Computed values

r2SCAN+rVV10 gives ZrCl3 in C2/m a conventional cell volume of 407.7 Å³ and a number of atoms in the cell of 16.
rev-vdW-DF2 gives GaN in P63/mmc a unit cell volume of 63.27 Å³ and a number of atoms in the cell of 4.